DFT results

DFT-r2SCAN run on YPd4Au (F-43m) finished: convex hull distance ΔE_hull = 24 meV/atom, crystal binding energy relative to isolated atoms = 4.60 eV atom⁻¹, Fermi-level density of states = 0.50 per eV per atom, unrenormalised electronic heat capacity coefficient = 7.08 mJ/(mol K²), crystal density = 11.35 g/cm3, E_form (SOC) = -0.607 eV atom⁻¹
DFT-r2SCAN run on Ta2VFe3 (R-3m) finished: convex hull distance ΔE_hull = 8 meV/atom, crystal binding energy relative to isolated atoms = 5.89 eV atom⁻¹, Fermi-level density of states = 0.76 per eV per atom, unrenormalised electronic heat capacity coefficient = 10.80 mJ/(mol K²), crystal density = 11.73 g/cm3, E_form (SOC) = -0.134 eV atom⁻¹
DFT-r2SCAN run on HfFeSb (P-62m) finished: convex hull distance ΔE_hull = 153 meV/atom, crystal binding energy relative to isolated atoms = 4.79 eV atom⁻¹, Fermi-level density of states = 0.42 per eV per atom, unrenormalised electronic heat capacity coefficient = 3.00 mJ/(mol K²), crystal density = 10.85 g/cm3, E_form (SOC) = -0.262 eV atom⁻¹
r2SCAN+rVV10 run on Pd2GaTe3 (P-3m1) finished: convex hull distance ΔE_hull = 92 meV/atom, crystal binding energy relative to isolated atoms = 3.58 eV atom⁻¹, Fermi-level density of states = 0.31 per eV per atom, unrenormalised electronic heat capacity coefficient = 4.38 mJ/(mol K²), crystal density = 7.81 g/cm3, E_form (SOC) = -0.330 eV atom⁻¹
DFT-r2SCAN run on ScCoNiGa (F-43m) finished: convex hull distance ΔE_hull = 22 meV/atom, crystal binding energy relative to isolated atoms = 4.55 eV atom⁻¹, Fermi-level density of states = 0.35 per eV per atom, unrenormalised electronic heat capacity coefficient = 3.24 mJ/(mol K²), crystal density = 7.14 g/cm3
r2SCAN+rVV10 run on Cs5As2Br12 (R-3m) finished: convex hull distance ΔE_hull = 50 meV/atom, crystal binding energy relative to isolated atoms = 2.77 eV atom⁻¹, Fermi-level density of states = 0.49 per eV per atom, unrenormalised electronic heat capacity coefficient = 22.0 mJ/(mol K²), crystal density = 4.01 g/cm3
r2SCAN+rVV10 run on Ca6PtAs2 (P-62m) finished: convex hull distance ΔE_hull = 57 meV/atom, crystal binding energy relative to isolated atoms = 3.84 eV atom⁻¹, Fermi-level density of states = 0.43 per eV per atom, unrenormalised electronic heat capacity coefficient = 9.18 mJ/(mol K²), crystal density = 4.11 g/cm3, E_form (SOC) = -0.998 eV atom⁻¹
DFT-r2SCAN run on Zr4IrGa (I422) finished: convex hull distance ΔE_hull = 53 meV/atom, crystal binding energy relative to isolated atoms = 6.05 eV atom⁻¹, Fermi-level density of states = 0.72 per eV per atom, unrenormalised electronic heat capacity coefficient = 10.14 mJ/(mol K²), crystal density = 8.65 g/cm3, E_form (SOC) = -0.594 eV atom⁻¹
r2SCAN+rVV10 run on Na2NpI8 (C2/m) finished: convex hull distance ΔE_hull = 118 meV/atom, crystal binding energy relative to isolated atoms = 2.63 eV atom⁻¹, Fermi-level density of states = 0.50 per eV per atom, unrenormalised electronic heat capacity coefficient = 13.0 mJ/(mol K²), crystal density = 4.54 g/cm3, E_form (SOC) = -0.935 eV atom⁻¹
DFT-r2SCAN run on TiNb2AuN (P4/mmm) finished: convex hull distance ΔE_hull = 105 meV/atom, crystal binding energy relative to isolated atoms = 5.93 eV atom⁻¹, Fermi-level density of states = 0.50 per eV per atom, unrenormalised electronic heat capacity coefficient = 5.85 mJ/(mol K²), crystal density = 9.94 g/cm3, E_form (SOC) = -0.796 eV atom⁻¹
DFT-r2SCAN run on HgIn (R-3m) finished: convex hull distance ΔE_hull = 0.0 meV/atom, crystal binding energy relative to isolated atoms = 1.45 eV atom⁻¹, Fermi-level density of states = 0.43 per eV per atom, unrenormalised electronic heat capacity coefficient = 2.02 mJ/(mol K²), crystal density = 10.16 g/cm3, E_form (SOC) = -0.043 eV atom⁻¹
DFT-r2SCAN run on CoRu4Ga5 (P4/mmm) finished: convex hull distance ΔE_hull = 35 meV/atom, crystal binding energy relative to isolated atoms = 4.70 eV atom⁻¹, Fermi-level density of states = 0.78 per eV per atom, unrenormalised electronic heat capacity coefficient = 18.5 mJ/(mol K²), crystal density = 10.24 g/cm3
DFT-r2SCAN run on Y5AuZn2 (I4/mcm) finished: convex hull distance ΔE_hull = 47 meV/atom, crystal binding energy relative to isolated atoms = 3.79 eV atom⁻¹, Fermi-level density of states = 0.97 per eV per atom, unrenormalised electronic heat capacity coefficient = 18.32 mJ/(mol K²), crystal density = 6.26 g/cm3, E_form (SOC) = -0.431 eV atom⁻¹
r2SCAN+rVV10 run on CaEuAu2Bi2 (P3m1) finished: convex hull distance ΔE_hull = 20 meV/atom, crystal binding energy relative to isolated atoms = 3.68 eV atom⁻¹, Fermi-level density of states = 0.07 per eV per atom, unrenormalised electronic heat capacity coefficient = 1.02 mJ/(mol K²), crystal density = 10.57 g/cm3, E_form (SOC) = -0.768 eV atom⁻¹
DFT-r2SCAN run on Zr3Mn8Al (P3m1) finished: convex hull distance ΔE_hull = 38 meV/atom, crystal binding energy relative to isolated atoms = 4.03 eV atom⁻¹, Fermi-level density of states = 0.66 per eV per atom, unrenormalised electronic heat capacity coefficient = 18.6 mJ/(mol K²), crystal density = 6.47 g/cm3
DFT-r2SCAN run on Fe5Sb2 (Ibam) finished: convex hull distance ΔE_hull = 86 meV/atom, crystal binding energy relative to isolated atoms = 3.97 eV atom⁻¹, Fermi-level density of states = 0.49 per eV per atom, unrenormalised electronic heat capacity coefficient = 8.12 mJ/(mol K²), crystal density = 8.35 g/cm3, E_form (SOC) = 0.089 eV atom⁻¹
DFT-r2SCAN run on Hf6ZnIn (P4/mmm) finished: convex hull distance ΔE_hull = 45 meV/atom, crystal binding energy relative to isolated atoms = 5.38 eV atom⁻¹, Fermi-level density of states = 0.82 per eV per atom, unrenormalised electronic heat capacity coefficient = 15.52 mJ/(mol K²), crystal density = 12.61 g/cm3, E_form (SOC) = -0.119 eV atom⁻¹
DFT-r2SCAN run on YbCuBi (P63mc) finished: convex hull distance ΔE_hull = 58 meV/atom, crystal binding energy relative to isolated atoms = 3.29 eV atom⁻¹, Fermi-level density of states = 0.18 per eV per atom, unrenormalised electronic heat capacity coefficient = 1.29 mJ/(mol K²), crystal density = 10.67 g/cm3, E_form (SOC) = -0.509 eV atom⁻¹
DFT-r2SCAN run on SrInSi (C2/m) finished: convex hull distance ΔE_hull = 54 meV/atom, crystal binding energy relative to isolated atoms = 3.42 eV atom⁻¹, Fermi-level density of states = 0.34 per eV per atom, unrenormalised electronic heat capacity coefficient = 2.40 mJ/(mol K²), crystal density = 4.84 g/cm3
DFT-r2SCAN run on Cu2V7S12 (P-1) finished: convex hull distance ΔE_hull = 45 meV/atom, crystal binding energy relative to isolated atoms = 4.68 eV atom⁻¹, Fermi-level density of states = 0.20 per eV per atom, unrenormalised electronic heat capacity coefficient = 10.1 mJ/(mol K²), crystal density = 4.15 g/cm3
DFT-r2SCAN run on Pu2Tc2Ge2C (C2/m) finished: convex hull distance ΔE_hull = 0.0 meV/atom, crystal binding energy relative to isolated atoms = 5.41 eV atom⁻¹, Fermi-level density of states = 0.79 per eV per atom, unrenormalised electronic heat capacity coefficient = 12.95 mJ/(mol K²), crystal density = 11 g/cm3, E_form (SOC) = -0.498 eV atom⁻¹
DFT-r2SCAN run on CrFe4Co10Ge5 (R-3m) finished: convex hull distance ΔE_hull = 0.0 meV/atom, crystal binding energy relative to isolated atoms = 4.63 eV atom⁻¹, Fermi-level density of states = 0.20 per eV per atom, unrenormalised electronic heat capacity coefficient = 9.6 mJ/(mol K²), crystal density = 8.82 g/cm3
DFT-r2SCAN run on CuAg8In2 (C2/m) finished: convex hull distance ΔE_hull = 56 meV/atom, crystal binding energy relative to isolated atoms = 2.86 eV atom⁻¹, Fermi-level density of states = 0.27 per eV per atom, unrenormalised electronic heat capacity coefficient = 7.0 mJ/(mol K²), crystal density = 9.88 g/cm3
DFT-r2SCAN run on Y2AuSi2 (C2/m) finished: convex hull distance ΔE_hull = 42 meV/atom, crystal binding energy relative to isolated atoms = 5.07 eV atom⁻¹, Fermi-level density of states = 0.55 per eV per atom, unrenormalised electronic heat capacity coefficient = 6.50 mJ/(mol K²), crystal density = 6.97 g/cm3, E_form (SOC) = -0.885 eV atom⁻¹
DFT-r2SCAN run on LaPtAg (Pnma) finished: convex hull distance ΔE_hull = 0.0 meV/atom, crystal binding energy relative to isolated atoms = 5.01 eV atom⁻¹, Fermi-level density of states = 0.44 per eV per atom, unrenormalised electronic heat capacity coefficient = 3.09 mJ/(mol K²), crystal density = 10.78 g/cm3, E_form (SOC) = -0.822 eV atom⁻¹
DFT-r2SCAN run on LaRhAl (Pnma) finished: convex hull distance ΔE_hull = 6 meV/atom, crystal binding energy relative to isolated atoms = 5.18 eV atom⁻¹, Fermi-level density of states = 0.60 per eV per atom, unrenormalised electronic heat capacity coefficient = 4.26 mJ/(mol K²), crystal density = 7.08 g/cm3
DFT-r2SCAN run on Ca3LaB24 (Cmmm) finished: convex hull distance ΔE_hull = 0.0 meV/atom, crystal binding energy relative to isolated atoms = 6.19 eV atom⁻¹, Fermi-level density of states = 0.05 per eV per atom, unrenormalised electronic heat capacity coefficient = 3.6 mJ/(mol K²), crystal density = 3.04 g/cm3
DFT-r2SCAN run on CaMg2Al9 (R-3m) finished: convex hull distance ΔE_hull = 29 meV/atom, crystal binding energy relative to isolated atoms = 3.22 eV atom⁻¹, Fermi-level density of states = 0.42 per eV per atom, unrenormalised electronic heat capacity coefficient = 11.9 mJ/(mol K²), crystal density = 2.42 g/cm3
DFT-r2SCAN run on FeZn6 (Fm-3m) finished: convex hull distance ΔE_hull = 31 meV/atom, crystal binding energy relative to isolated atoms = 1.91 eV atom⁻¹, Fermi-level density of states = 0.24 per eV per atom, unrenormalised electronic heat capacity coefficient = 3.92 mJ/(mol K²), crystal density = 7.33 g/cm3
DFT-r2SCAN run on LuFe2B2 (I4/mmm) finished: convex hull distance ΔE_hull = 43 meV/atom, crystal binding energy relative to isolated atoms = 5.63 eV atom⁻¹, Fermi-level density of states = 0.31 per eV per atom, unrenormalised electronic heat capacity coefficient = 3.70 mJ/(mol K²), crystal density = 9.30 g/cm3
DFT-r2SCAN run on MgZrPt2Al2 (P-3m1) finished: convex hull distance ΔE_hull = 68 meV/atom, crystal binding energy relative to isolated atoms = 5.29 eV atom⁻¹, Fermi-level density of states = 0.45 per eV per atom, unrenormalised electronic heat capacity coefficient = 6.42 mJ/(mol K²), crystal density = 9.27 g/cm3, E_form (SOC) = -0.953 eV atom⁻¹
DFT-r2SCAN run on CaFeCoC2 (I-4m2) finished: convex hull distance ΔE_hull = 213 meV/atom, crystal binding energy relative to isolated atoms = 5.35 eV atom⁻¹, Fermi-level density of states = 0.40 per eV per atom, unrenormalised electronic heat capacity coefficient = 4.75 mJ/(mol K²), crystal density = 5.17 g/cm3